DFT results

When Ca₂ScCuO₆ [Fm-3m, #225] is calculated with r2SCAN meta-GGA, the cell volume is 457.4 Å³, the number of atoms in the cell is 40 and the volume per atom is 11.44 Å³. We ran HSE06 hybrid DFT on ZrNb3C4 [Pm-3m] and found that its cell volume (8 atoms) is 91.53 Å³. We ran r2SCAN+D3(BJ) on Hf₂STe₃ [P-3m1, #164] and found that its cell volume (12 atoms) is 348.9 Å³ and its volume per atom is 29.08 Å³. When chalcopyrite CuGaSe2 [I-42d] is calculated with PET-OMAD-S (machine-learned potential), the cell volume (Z = 4) is 343.8 Å³ and the volume per atom is 21.48 Å³. When BaCa₂P₂ [P-3m1, #164] is calculated with r2SCAN meta-GGA, the cell volume (5 atoms) is 154.5 Å³. When stannite ZnAg₂SnTe₄ is calculated with r2SCAN+rVV10, the cell volume is 505.4 Å³ and the number of formula units Z is 2. We ran HSE06 hybrid DFT on FeAs₂O₆ [P-31m, #162] and found that its cell volume is 91.26 Å³ and its number of atoms in the cell is 9. We ran r2SCAN+U on Na₂NiHfO₄ [P2/m, #10] and found that its cell volume (Z = 1) is 90.64 Å³.